First-principles data

| crystal | symmetry | system | theory | remark | result |
|---|---|---|---|---|---|
| LiCuThSe3 | Cmcm | - | DFT (r2SCAN) | - | energy above the hull (EAH) 38 meV atom⁻¹; cohesive energy of the solid 4.56 eV atom⁻¹; crystal density 6.19 g/cm³; energy of formation including the spin-orbit interaction -1.391 eV atom⁻¹ |
| NaAuGa3 | I4mm | - | r²SCAN+rVV10 | - | modulus of rigidity 17 GPa; Young's modulus E 46 GPa |
| amorphous Zn$_{0.56}$In$_{0.44}$O$_{1.22}$ | - | - | r²SCAN+rVV10 | a learned potential made the glass | Born effective charge averaged over In atoms 3.17 e; Born effective charge averaged over O atoms -2.11 e; Born effective charge averaged over Zn atoms 2.11 e |
| BiTeSe | C2/m | holes | HSE06 + SOC | - | absolute Seebeck coefficient S(T = 600 K) at doping level N = 1e+18 cm⁻³ 266 μV/K; absolute Seebeck coefficient S(T = 600 K) at doping level N = 1e+19 cm⁻³ 353 μV/K; absolute Seebeck coefficient S(T = 600 K) at doping level N = 1e+20 cm⁻³ 190 μV/K; absolute Seebeck coefficient S(T = 600 K) at doping level N = 1e+21 cm⁻³ 71 μV/K |
| ScSr$_{3}$P$_{3}$ | No. 62 | - | r²SCAN+rVV10 | - | B/G ratio 1.77; v$_{l}$ 4.88 km/s; speed of sound (transverse waves) 2.77 km/s; v$_{m}$ 3.08 km/s; θ$_{Debye}$ 303 K; minimum phonon thermal conductivity 0.63 W/m-K |
| In$_{3}$HfMg$_{2}$ | No. 65 | - | DFT (r2SCAN) | - | density of states at the Fermi level with spin-orbit coupling 0.30 per eV per atom |
| LiSr$_{2}$CN$_{2}$Br$_{3}$ | No. 227 | - | DFT (r2SCAN) | - | electron occupation of the 2p subshell per carbon atom 1.9; carbon 2p band centre (filled states only, valence band top at zero) -4.27 eV; electron occupation of the 2p subshell per nitrogen atom 4.1; nitrogen 2p band centre (filled states only, valence band top at zero) -2.36 eV; electron occupation of the 4p subshell per bromine atom 5.7; bromine 4p band centre (filled states only, valence band top at zero) -1.86 eV |
| TaCuF$_{6}$ | No. 12 | - | r²SCAN+rVV10 shifted to the HSE06 gap | - | direct absorption edge (α = 1 μm⁻¹) 3.36 eV; calculated absorption onset relative to the band gap 0.05 eV; direct absorption edge (α = 10 μm⁻¹) 3.59 eV; coefficient of direct absorption for 589 nm light 0.00 per μm; maximum theoretical PV efficiency for a 0.5-micrometer-thick absorber (direct absorption only) 1.9 % |
| Nb$_{2}$CAs MAX phase | No. 194 | - | LAK | - | elastic stiffness c33 357 GPa; elastic stiffness c44 163 GPa; elastic stiffness c66 113 GPa |
| zinc-blende Si$_{0.5}$Ge$_{0.5}$ | No. 216 | uniaxial strain ∥ [110]: +2.25%, transverse dimensions constant | hybrid DFT (HSE06) | - | average nearest-neighbour interatomic distance 2.412 Å; d$_{min}$(Ge–first shell) 2.412 Å; maximum distance from Ge to its first-shell neighbors 2.432 Å |
| matlockite-type NdOCl | - | at a temperature of 600 K | DFT (r2SCAN) | - | third-order force as a percentage of the second-order force for classical thermal displacements 20; percentage of the inverse lifetime of heat-carrying phonons due to four-phonon collisions 16; tunnelling contribution as a percentage of thermal conductivity 7 |
| Al$_{2}$Sr$_{2}$SiO$_{7}$ | No. 4 | - | DFT (r2SCAN) | signs depend on the cell's orientation | purely electronic Pockels coefficient r43 -0.06 pm/V; purely electronic Pockels coefficient r12 0.07 pm/V; purely electronic Pockels coefficient r41 -0.08 pm/V; purely electronic Pockels coefficient r22 0.14 pm/V; purely electronic Pockels coefficient r32 -0.06 pm/V; purely electronic Pockels coefficient r52 -0.08 pm/V |
| ordered Hg$_{0.25}$Cd$_{0.75}$Se | No. 215 | neutral Se vacancy defect ($\mathrm{v_{Se}}$), Se-rich | r²SCAN+rVV10 | - | defect formation energy 2.29 eV |
| InPd$_{2}$BaSb | No. 129 | - | DFT (r2SCAN) | - | average Bader charge of Ba 1.29 e; average Bader charge of Pd -0.71 e; average Bader charge of In 0.25 e; average Bader charge of Sb -0.12 e |
| Mg2Pd8Ag | C2/m | - | DFT (r2SCAN) | - | Pd 4d PDOS at E$_{F}$ (states/eV/Pd atom) 0.79; Ag 4d PDOS at E$_{F}$ (states/eV/Ag atom) 0.10 |
| hexagonal La2O3 | P-3m1 | +1.6% biaxial strain in the (10-10) plane | DFT (r2SCAN) | - | softest optical mode frequency at q = 0 (negative if unstable) 99.27 1/cm |
| CH$_{4}$LiO$_{3}$P | No. 14 | - | r²SCAN+rVV10 shifted to the HSE06 gap | - | direct absorption edge (α = 1 μm⁻¹) 7.82 eV; calculated absorption onset relative to the band gap 0.23 eV; direct absorption edge (α = 10 μm⁻¹) 9.16 eV; coefficient of direct absorption for 589 nm light 0.00 per μm; maximum theoretical PV efficiency for a 0.5-micrometer-thick absorber (direct absorption only) 0.0 % |
| In$_{2}$RbCsAs$_{2}$O | No. 8 | - | MACE-MPA-0 (machine-learned potential) | - | Hill-averaged shear modulus G$_{H}$ 13.39 GPa; VRH Young's modulus 33.56 GPa; ω$_{max}$(Γ) of the simulation cell 519.5 1/cm; excess enthalpy over a mechanical mixture of C2/m Cs$_{2}$In$_{2}$As$_{2}$O and C2/m Rb$_{2}$In$_{2}$As$_{2}$O 2.820 meV atom⁻¹; Poisson's ratio (Voigt–Reuss–Hill average) 0.254; aggregate compressional wave velocity V$_{P}$ 2.870 km/s |
| VRh$_{3}$(100) (Pm-3m)/calcium sulfide (100) (Fm-3m) interface | - | - | r²SCAN+rVV10 | - | d$_{min}$ (film–substrate) 2.50 Å; interfacial dipole energy 2.73 eV |
| AlCr$_{3}$FeMgO$_{8}$ | No. 160 | O-site N ($\mathrm{N_{O}}$) (next to 3 Cr and 1 Fe), substituted fraction x = 1/16 | DFT (r2SCAN) | not the ground state; doubtful: the run may have ended in a false, metastable or unconverged electronic or spin state | electronic DOS in a window of about ±0.4 eV centered on the Fermi energy 0.203 states/eV per atom; spin polarization near the Fermi level -89.95 %; maximum spin magnetic moment on a single atom 3.650 Bohr magnetons |
| SnAgAu$_{2}$ | No. 119 | - | DFT (PBEsol) | - | Debye temperature from elastic wave velocities 147.7 K |
| PbMgLi$_{2}$Se$_{4}$ | No. 82 | - | DFT (r2SCAN) | doubtful | electron effective mass m* 0.35 mₑ |
| Rh$_{2}$BaP$_{2}$ | No. 15 | - | DFT (r2SCAN) | - | unscreened intraband plasma energy 2.43 eV; lowest principal unscreened plasma frequency 2.02 eV; lowest plasmon frequency 13.55 eV; solar energy absorption of an opaque layer 50 %; luminous transmittance of a 10 nm thick film 35 %; hyperbolic window width 0.00 eV |
| Zn$_{2}$AgPt | No. 123 | - | DFT (r2SCAN) | - | mean atoms-in-molecules (AIM) basin volume for Pt 18.4 Å3; mean atoms-in-molecules (AIM) basin volume for Ag 17.6 Å3; mean atoms-in-molecules (AIM) basin volume for Zn 11.8 Å3 |